Simulation summary

Na₂PbBr₄ (space group Cmmm) by MS1 => unit-cell volume (14 atoms) 453.6 Å³
Pb₂Nb₂O₇ (space group Cmc2₁) by r2SCAN meta-GGA => cell volume 628.1 Å³, number of atoms in the cell 44
LaAu₃O₆ (space group C2/c) by r2SCAN meta-GGA => unit cell volume 1178 Å³, number of formula units Z 8
calcium magnesium nitride (space group P3̄m1) by r2SCAN meta-GGA => volume of the unit cell (Z = 1) 65.35 Å³
Ac₃GaO₆ (space group P2₁/c) by HSE06 hybrid DFT => unit cell volume 313.8 Å³, number of atoms in the cell 20
ArAl2F6 (space group Fd-3m) by DFT (PBE) => unit cell volume (72 atoms) 952.6 Å³
Al₃N₂As (space group P3m1) by SevenNet-0 (machine-learned potential) => unit cell volume (6 atoms) 81.12 Å³
TaAuPtNi (space group I4̄m2) by DFT (PBEsol) => conventional cell volume (Z = 2) 117.7 Å³
K₂MnVBr₆ (space group P2₁/c) by r²SCAN+U+rVV10 => unit-cell volume (Z = 2) 561.0 Å³
Pt₅Ga₃ (space group Pbam) by HSE03 => conventional cell volume (Z = 2) 238.0 Å³, volume per atom 14.87 Å³
Al₂TiV₃O₈ (space group R3̄m) by r2SCAN meta-GGA => unit cell volume (hexagonal axes) 424.6 Å³, number of formula units Z 3
HfNi₂Si₂ (space group I4/mmm) by r2SCAN meta-GGA => cell volume V (10 atoms) 133.3 Å³
α-PdBi₂ (space group C2/m) by DFT (PBEsol) => unit cell volume 297.7 Å³, number of atoms in the cell 12, volume per atom 24.81 Å³
cubic perovskite cesium lead fluoride by PBE+D3 => unit cell volume 116.1 Å³, number of atoms in the cell 5, volume per atom 23.21 Å³
Rb₅CuPu₆Cl₃₆ (space group P3) by r²SCAN+U => volume of the conventional unit cell (Z = 1) 1594 Å³, volume per atom 33.21 Å³
AlGaP₂ (space group P4̄m2) by GFN1-xTB (tight binding) => unit cell volume 87.70 Å³, number of atoms in the cell 4